Calculated properties

GaNb4Te6Se2 in Imm2; r2SCAN+rVV10; volume 26.0 Å³ per atom
amorphous ZrO2, O vacancy, mean over sites; HSE06 (remark: this method failed its lab check; a learned potential made the glass); transition level above valence band (+2/-1) 4.41 eV; transition level below conduction band (+2/-1) 0.80 eV
NH4FrF2 in Pnma; r2SCAN; distance to the next valence band 0.00 eV
KSbO2 in C2/c; r2SCAN; volume 18.8 Å³ per atom
CuBeAlSi2S7 in P31; r2SCAN; strain at the best simple match to GaAs(111) that keeps its symmetry 2.2 %
Co2P2SeS in P21; HSE06; calculated band gap 1.82 eV
ordered In0.25Ga0.75N in P-43m, valence-band holes; HSE06 + SOC; Seebeck coefficient at 600 K (doping 1e+18 per cm³) 739 μV/K; Seebeck coefficient at 600 K (doping 1e+19 per cm³) 541 μV/K; Seebeck coefficient at 600 K (doping 1e+20 per cm³) 344 μV/K; Seebeck coefficient at 600 K (doping 1e+21 per cm³) 158 μV/K
Nb7B6C3 in Cmmm; r2SCAN; reflectance (450 nm) 59 %; reflectance (550 nm) 62 %; reflectance (633 nm) 57 %; reflectance (650 nm) 57 %
AgSn2SbTe4 in P2/m; r2SCAN+rVV10; colour CIELAB (L*) 83; colour CIELAB (a*) 5; colour CIELAB (b*) -2; colour CIELAB (C*) 5
I-42d CuGaTe2(110) on F-43m InP(110); r2SCAN+rVV10; valence offset (film less substrate) 0.86 eV
Mg2HgCdS4 in I-42m, Mg vacancy; HSE06 (remark: further charges may be stable); transition level above valence band (+4/+2) 0.23 eV; transition level below conduction band (+4/+2) 2.36 eV; transition level above valence band (+2/0) 1.03 eV; transition level below conduction band (+2/0) 1.55 eV; transition level above valence band (0/-2) 1.34 eV; transition level below conduction band (0/-2) 1.25 eV
Rh2Pd3 in R-3m, (0001) surface; r2SCAN; adsorption energy of H by r2SCAN -0.57 eV; adsorption energy of S by r2SCAN -1.557 eV; adsorption energy of H less that of S by r2SCAN 0.98 eV
Al2SbAs in P-4m2, holes; HSE06 + SOC; Seebeck coefficient at 300 K (doping 1e+18 per cm³) 367 μV/K; Seebeck coefficient at 300 K (doping 1e+19 per cm³) 199 μV/K; Seebeck coefficient at 300 K (doping 1e+20 per cm³) 101 μV/K; Seebeck coefficient at 300 K (doping 1e+21 per cm³) 35 μV/K
ScZr2Rh2 in Cmcm; r2SCAN; resistivity times mean free path along worst axis 59.3 ×10⁻¹⁶ Ω m²; spin polarisation of current 3 %
Cu2ZrTeSeS in C2/m; r2SCAN; elastic constant (C46) 1.3 GPa
Fm-3m Cu(100) on Fm-3m NdN(100); r2SCAN+rVV10; shortest distance across 2.06 Å; interface dipole 1.80 eV
Li4Ca2MgSi2N6 in C2/m; r2SCAN; electron Frohlich coupling 2.77; electron polaron binding 154 meV; electron polaron mass 1.6 m_e; mean longitudinal polar phonon 54 meV
NaMnP in P4/nmm; r2SCAN + SOC; magnetic anisotropy constant 0.42 MJ/m³; magnetic anisotropy energy 0.15 meV per magnetic atom
Nb5Pt3 in Cmmm; r2SCAN; nearest neighbours (Nb–Pt) 2.69 Å; nearest neighbours (Nb–Nb) 2.81 Å
Ba3Rh2MoO9 in P63/mmc; r2SCAN; highest polar longitudinal frequency 723 cm-1
P-3m1 HfS2 (0001)/4H SiC (0001)B interface, coincidence cell 2; r2SCAN+rVV10 with HSE06 band edges; valence offset (film less substrate) -0.677 eV; conduction offset (film less substrate) -1.97 eV
monoclinic indium germanate, under +3% shear between [001] and [010]; r2SCAN-L; hole mass (harmonic mean over directions) 1.299 m_e; energy relative to the unstrained cell 2.309 meV/atom; shear stress 1.925 GPa
Cu3(SeO3)2I2 in C2/m; r2SCAN+U+rVV10; nearest neighbours (Se–O) 1.67 Å; nearest neighbours (Cu–O) 1.92 Å; nearest neighbours (Cu–I) 2.57 Å
Ba2Mg2MnF10 in C2/m; HSE06; sizes of the largest moments within atomic spheres (Mn) 4.20 μB